Calculated properties

- RbAuSe (Cmcm): PET-OMat-S (machine-learned potential) (remark: doubtful: it relaxed to a cell whose proportions differ from the given one's by over 8%) unit cell volume 430.2 Å³, number of atoms in the cell 12
- gamma′-Ni3Al (Pm-3m): optB86b-vdW unit cell volume (4 atoms) 44.44 Å³
- CoNiCu3 (Cm): EAM (force field) unit cell volume (30 atoms) 345.6 Å³, volume per atom 11.52 Å³
- LiLa3B2O8 (P-3m1): r2SCAN meta-GGA unit cell volume (Z = 1) 154.4 Å³
- TaNbN2 (P-6m2): MACE-MPA-0 (machine-learned potential) unit cell volume 43.64 Å³, number of formula units Z 1
- CaMgCoSnS4 (Cmc21): r2SCAN meta-GGA unit cell volume (Z = 4) 667.8 Å³
- TaRe2 (I4/mmm): r2SCAN meta-GGA unit cell volume (6 atoms) 94.50 Å³
- HfZr4Ag (P4/mmm): DFT-LDA unit cell volume (6 atoms) 122.8 Å³, volume per atom 20.47 Å³
- CuO (P42/m): r²SCAN+U unit cell volume (Z = 8) 160.6 Å³
- BaS4O13 (C2/c): r2SCAN meta-GGA unit cell volume 1051 Å³, number of formula units Z 4
- HfZr2TiN4 (Pmmm): GAM unit cell volume 92.74 Å³, number of formula units Z 1
- InScAl2N4 (P3m1): r2SCAN meta-GGA unit cell volume 101.2 Å³, number of formula units Z 1